Simulation summary

With r²SCAN+D4, we obtain for mercury(II) iodide in C2/m, no. 12 a net moment of 0.00 μB/formula unit.
Calculations on Th3GeO8 in I-42m, no. 121 with r2SCAN yield a magnetic moment of 0.00 μB per formula unit.
With PBEsol, we obtain for ZnHf2Si2As2 in P-4m2, no. 115 a total spin moment of 0.00 μB per formula unit.
Calculations on GaMnAu2 in P4/mmm, no. 123 with r2SCAN yield a net moment of 0.00 μB per formula unit.
With r2SCAN, we obtain for IrFe2 in P4/nmm, no. 129 a magnetic moment per formula unit of 6.98 μB.
Calculations on RbNi15N3 in Cmmm with r2SCAN (remark: the magnetic order is undecided) yield a net moment per formula unit of 6.15 μB.
Calculations on Zn2In(BO3)Cl2 in R32 with r2SCAN yield a magnetic moment per formula unit of 0.00 μB.
With r²SCAN+U, we obtain for MoIn2O5 in Cc, no. 9 a net magnetic moment per formula unit of 0.00 μB.
Calculations on filled skutterudite Fe4LaSb12 with r2SCAN (remark: other calculations of this phase find no net moment) yield a total magnetic moment of 1.01 μB per formula unit.
With r2SCAN, we obtain for In2MgLi2 in P4/mbm, no. 127 a net magnetic moment of 0.00 μB/formula unit.
With r²SCAN+rVV10, we obtain for H4BN in Amm2, no. 38 a magnetic moment per formula unit of 0.00 μB.
With PBEsol, we obtain for Y2MnNi4As3 in P-4m2 (remark: another spin order may be lower) a net moment per formula unit of 3.51 μB.
Calculations on VTe5 in Cmcm, no. 63 with HSE06+D3(BJ) (remark: other calculations of this phase find no net moment) yield a total spin moment of 1.02 μB/formula unit.
Calculations on MnAgGa2Te4 in I-42m with r2SCAN (remark: another spin order may be lower) yield a total magnetic moment of 4.43 μB per formula unit.
Calculations on CrNa4O5 in P-1, no. 2 with r²SCAN+U yield a magnetic moment per formula unit of 0.00 μB.
With r2SCAN, we obtain for Ga3AuHg8Cu4S16 in I-4, no. 82 a magnetic moment of 0.00 μB per formula unit.
With r2SCAN, we obtain for BiSn2Ir3VTaZr in Cm, no. 8 a magnetic moment per formula unit of 0.00 μB.
Calculations on NiSrSi3 in I4mm, no. 107 with PBE yield a total spin moment of 0.00 μB/formula unit.
With r2SCAN, we obtain for Sr6ZnHfB6O18 in R-3, no. 148 a net moment of 0.00 μB per formula unit.
With r2SCAN, we obtain for AlFe2B2 in P2/m, no. 10 a net moment per formula unit of 2.99 μB.
Calculations on Mg3Na2F8 in C2/m, no. 12 with r²SCAN+rVV10 yield a magnetic moment of 0.00 μB/formula unit.
Calculations on ZrRbP2Se7 in C2, no. 5 with r²SCAN+rVV10 yield a magnetic moment per formula unit of 0.00 μB.
Calculations on Mo3LiO8 in C2/m, no. 12 with r²SCAN+U yield a net magnetic moment of 0.00 μB per formula unit.
Calculations on WVC in P3m1, no. 156 with r2SCAN yield a total magnetic moment per formula unit of 0.00 μB.